First-principles data

Q: What does DFT-r2SCAN give for Pt(311)/GaN(10-10) interface with Sn on the Ga site (2.02×10¹⁴ per cm²) (remark: a lone dopant may differ; an idealized interface; this method failed its lab check on Si and Ge)?
A: The shift of the electron barrier (doped less clean) is -0.26 eV.